FeGeTe₃ (R3m) was studied in r2SCAN+rVV10, where its unit-cell volume (hexagonal axes, Z = 3) equals 388.9 Å³ and its volume per atom equals 25.93 Å³.